Computed values

At the r2SCAN level, Na[B(OH)3][B3O3F2(OH)2] (P-1) shows a unit-cell volume (Z = 2) of 399.6 Å³.
At the r2SCAN level, Bi2FeAlO6 (P21) shows a unit cell volume of 255.2 Å³ and a number of formula units Z of 2.
According to r2SCAN+rVV10, AsO$_{2}$ (Pnma) has a volume of the conventional unit cell (24 atoms) of 321.4 Å³.
At the r2SCAN level, Ra$_{2}$GdSbO$_{6}$ (Fm-3m) shows a unit-cell volume of 631.2 Å³ and a number of formula units Z of 4.
At the r2SCAN level, the V-Ni-Zn-Ga compound V$_{3}$Ni$_{6}$ZnGa$_{2}$ (P-3m1) shows a volume of the unit cell (Z = 1) of 141.6 Å³.
According to r2SCAN, Mg2O6RuSc (R3) has a unit cell volume (hexagonal axes, Z = 3) of 321.6 Å³ and a volume per atom of 10.72 Å³.
According to PBE, Cd$_{3}$ZnS$_{4}$ (cadmium zinc sulfide) (P-43m) has a volume of the unit cell of 196.0 Å³, a number of formula units Z of 1 and a volume per atom of 24.50 Å³.
At the r2SCAN level, U$_{2}$CoC$_{2}$ (uranium cobalt carbide) (I4/mmm) shows a unit cell volume of 137.7 Å³ and a number of formula units Z of 2.
According to r2SCAN+D3(BJ), NBrCl (P-1) has a unit cell volume of 163.0 Å³ and a number of atoms in the cell of 6.
At the r2SCAN level, Ga$_{7}$BN$_{8}$ (Cm) shows a unit-cell volume of 338.9 Å³ and a number of formula units Z of 2.
According to r2SCAN, Tl$_{3}$Np$_{2}$TiS$_{6}$ (thallium neptunium titanium sulfide) (C2/m) has a conventional cell volume (Z = 2) of 615.1 Å³ and a volume per atom of 25.63 Å³.
According to r2SCAN, the Rh-Cd compound RhCd (Pm-3m) has a volume of the conventional unit cell (2 atoms) of 32.54 Å³ and a volume per atom of 16.27 Å³.
According to r2SCAN, defect chalcopyrite HgGa$_{2}$Se$_{4}$ has a volume of the conventional unit cell (14 atoms) of 366.1 Å³.
According to SevenNet-l3i5 (machine-learned potential), the Fe-Ru-Ga compound Fe$_{2}$RuGa (Fm-3m) has a conventional cell volume (16 atoms) of 209.7 Å³ and a volume per atom of 13.11 Å³.
According to HSE06, LiLuW$_{2}$O$_{8}$ (lithium lutetium tungsten oxide) (P2/c) has a cell volume (Z = 2) of 288.0 Å³ and a volume per atom of 12.00 Å³.
According to r2SCAN, KTlLiRhF$_{6}$ (F-43m) has a conventional cell volume (Z = 4) of 537.6 Å³.
According to HSE06, FeBe3 (P4/mmm) (remark: not the ground state; doubtful: it relaxed to a cell whose proportions differ from the given one's by over 8%) has a conventional cell volume (Z = 1) of 35.01 Å³ and a volume per atom of 8.752 Å³.
According to LDA, Ca$_{2}$MgMoO$_{6}$ (calcium magnesium molybdenum oxide) (Fm-3m) has a volume of the conventional unit cell of 455.3 Å³, a number of atoms in the cell of 40 and a volume per atom of 11.38 Å³.
According to HSE06, the Pt-Au-Al compound Pt$_{2}$AuAl (P4/mmm) has a unit cell volume (Z = 1) of 61.08 Å³.
At the r2SCAN0 level, the Li-Mg-Cd-Bi compound Li$_{2}$MgCdBi$_{2}$ (P-4m2) shows a unit cell volume of 155.8 Å³ and a number of formula units Z of 1.
According to r2SCAN+rVV10, Mg2AtBr3 (P-3m1) has a cell volume of 356.8 Å³ and a number of atoms in the cell of 12.
At the HISS+SOC level, the Co-Ag-Sn compound CoAgSn$_{6}$ (R-3) shows a volume of the conventional unit cell (hexagonal axes, 24 atoms) of 574.5 Å³.
At the PBE level, TiSiO$_{4}$ (Pmn2$_{1}$) shows a cell volume V (Z = 2) of 112.2 Å³ and a volume per atom of 9.352 Å³.
At the r2SCAN level, Al4PSb3 (Cm) shows a unit cell volume of 434.3 Å³ and a number of formula units Z of 2.
At the r2SCAN+rVV10 level, Cs$_{2}$AgScI$_{6}$ (cesium silver scandium iodide) (Fm-3m) shows a volume of the unit cell (40 atoms) of 1614 Å³ and a volume per atom of 40.34 Å³.
According to r2SCAN, the Ti-Au-In compound Ti$_{2}$AuIn (Pmmm) has a volume of the unit cell (4 atoms) of 71.96 Å³.
According to MACE-MPA-0 (machine-learned potential), the Cs-Na-Bi compound CsNa$_{2}$Bi (Fm-3m) has a cell volume of 566.7 Å³ and a number of atoms in the cell of 16.
At the SevenNet-l3i5 (machine-learned potential) level, LaInF6 (R-3) shows a unit cell volume (hexagonal axes, Z = 3) of 512.0 Å³.
At the MACE-MPA-0 (machine-learned potential) level, the Mn-Os-Al compound Mn$_{2}$OsAl$_{3}$ (P4/mmm) shows a cell volume (6 atoms) of 81.16 Å³.
At the PBE level, InGaSbAs (Pmm2) shows a volume of the conventional unit cell (4 atoms) of 119.4 Å³ and a volume per atom of 29.84 Å³.
At the r2SCAN level, the Li-Tb-Cd-Pb compound LiTb$_{2}$CdPb$_{2}$ (P3m1) shows a unit cell volume (Z = 1) of 150.7 Å³.
According to r2SCAN+U, Sr$_{2}$PbFeO$_{6}$ (strontium lead iron oxide) (I4/m) has a unit cell volume (Z = 2) of 262.4 Å³.